Simulation summary

With an optimally tuned hybrid (PBE-based, with a spin-orbit correction), we obtain for thallium oxychloride in R-3m a calculated optimally tuned hybrid-functional separation between the lowest direct gap and the fundamental gap of 0.08 eV.